r²SCAN predicts that ScTiP (Pnma, no. 62) has a mean Bader charge (Sc) of 1.43 e, a mean Bader charge (Ti) of 0.72 e and a mean Bader charge (P) of -2.16 e.

r2SCAN+rVV10 gives PdIn6Sb2 (P-62m) a mean Bader charge (Pd) of -0.87 e, a mean Bader charge (In) of 0.34 e and a mean Bader charge (Sb) of -0.57 e.